| formula | space group | case | theory | remark | result |
|---|---|---|---|---|---|
| LaNbGe | P4/nmm | - | r2SCAN | - | elastic stiffness C11 125 GPa; elastic stiffness C12 88.1 GPa; elastic stiffness C13 37.7 GPa; elastic stiffness C33 103 GPa; elastic stiffness C44 46.2 GPa; elastic stiffness C66 58.6 GPa |
| In2AlSe3 | P1, no. 1 | - | GW (G₀W₀@r2SCAN) | - | calculated Eg^dir 2.150 eV |
| BiMgK | P4/nmm, no. 129 | conduction electrons | r2SCAN + SOC | The undoped crystal's own electrons and holes change the coefficient by 10 μV/K or more up to 10¹⁸ per cm³ at 900 K, and the second set's often at heavier doping and lower temperature too. Those values hang on the gap, and on giving electrons and holes the same relaxation time. r2SCAN usually makes a gap too narrow. HSE06 gives these bands a gap of 0.46 eV | maximum PF/τ at 900 K with a Seebeck coefficient of at least 100 μV/K in magnitude 6.4 ×10¹⁰ W/(m K² s) |
| Co3Fe2Th | Cmmm, no. 65 | - | r2SCAN | - | largest local moment 2.76 μB; magnetization 1.18 T; abs(P(EF)) 61 %; energy gain of the FM state over the most stable alternative spin configuration 62 meV per magnetic atom |
| Y3HfAl8 | P3m1 | - | MACE-MPA-0 (machine-learned potential) | - | lowest optical phonon frequency at Γ (imaginary shown as negative) 82.41 cm⁻¹ |
| Ru3HfC | Pm-3m, no. 221 | - | r2SCAN, with independent particles | - | Im(ñ) of the film at 365 nm 3.82; n_film(365 nm) 4.66 |
| SnRh4La2Sb3 | P-4m2, no. 115 | - | r2SCAN | - | total spin moment M_spin with spin–orbit coupling (SOC) 0.82 μB per formula unit |
| CoMgO3 | P-1, no. 2 | - | r2SCAN+U | - | G 100 GPa; E-modulus 254 GPa |
| GaRuV | I4mm, no. 107 | (100) face, 10.5 Å thick film | HSE06 | - | density of states within about 0.2 eV of the Fermi energy 0.388 states/eV per atom |
| Sn2Pt5Ba | Immm, no. 71 | - | r2SCAN | - | L* value 83; a* value -3; CIE 1976 b* coordinate 7; metric chroma C*ab 8 |
| SrMgSnP2O8 | P-1, no. 2 | - | r2SCAN | - | non-SOC r2SCAN band gap 3.97 eV |
| P63/mmc SrIn2P2(10-10) on Fm-3m GeTe(110) | - | - | r2SCAN+rVV10 | - | work per unit area to separate the interface into two free surfaces 0.44 J m⁻²; d_min (film–substrate) 2.82 Å; interface dipole potential -0.71 eV |
| VAgBaRbSe4 | I-4, no. 82 | - | HSE06 | - | ΔEf -1.1 eV per atom |
| hexagonal C (0001) grown on Ar (111) | - | - | r2SCAN+rVV10 | - | d_min (film–substrate) 3.37 Å; interface dipole potential 0.00 eV |
| Co3GaN | Pm-3m | - | r2SCAN + SOC | - | mL(Co) with spins along the a direction 0.009 μB; mL(N) with spins along the a direction 0.003 μB |
| VNi3SeS3 | R3m, no. 160 | - | r2SCAN | - | absolute value of the nuclear quadrupole coupling constant of sulfur 9.04 MHz; S NQR frequency ν_NQR (highest line) 4.52 MHz |